compound & symmetry & theory & result \\
\hline
Ti$_2$InC MAX phase & - & PBEsol & unit cell volume (8 atoms) 117.4 Å³ \\
NaLa2IrO6 & P21/c & r2SCAN & unit cell volume (Z = 2) 267.6 Å³ \\
LiNdOS & P4/nmm & PBE & unit cell volume (8 atoms) 137.5 Å³ \\
titanium(IV) oxide & P3$_2$21 & SevenNet-0 (machine-learned potential) & unit cell volume (Z = 3) 181.2 Å³ \\
FeInO3 & Pna21 & r2SCAN & unit cell volume (Z = 8) 485.2 Å³ \\
Ta-Nb-Mo-Co compound Ta$_2$NbMoCo$_2$ & Fmm2 & HSE06 & unit cell volume 355.7 Å³; number of formula units Z 4 \\
titanium tungsten nitride TiWN & P3m1 & PET-OMat-S (machine-learned potential) & unit cell volume 36.77 Å³; number of formula units Z 1 \\
mercury indium oxide HgInO$_2$ & P6$_3$/mmc & MACE-MPA-0 (machine-learned potential) & unit cell volume (Z = 2) 132.5 Å³; volume per atom 16.56 Å³ \\